DFT results

r2SCAN run on AgPSe₃ (No. 12) finished: unit cell volume = 490.6 Å³, number of formula units Z = 4
PBE run on V₂O₅ (No. 65) finished: unit cell volume = 163.2 Å³, number of formula units Z = 2
SG4 run on spinel TiS₂ finished: unit cell volume = 881.6 Å³, number of atoms in the cell = 48
r2SCAN run on TaAu₃ (No. 123) finished: unit cell volume (4 atoms) = 69.80 Å³, volume per atom = 17.45 Å³
r2SCAN run on Sr₂Mg₁₅Zn₂ (No. 166) finished: unit cell volume (hexagonal axes, 57 atoms) = 1406 Å³, volume per atom = 24.67 Å³
r²SCAN+rVV10 run on Rb2GdTbTe4 (P-3m1) finished: unit cell volume (Z = 1) = 297.1 Å³, volume per atom = 37.14 Å³
BEEF-vdW run on ZrS₃ (No. 11) finished: unit cell volume (8 atoms) = 179.7 Å³, volume per atom = 22.46 Å³
PBEsol run on Ti₃Ru₂Mg₃ (No. 189) finished: unit cell volume (8 atoms) = 135.4 Å³, volume per atom = 16.93 Å³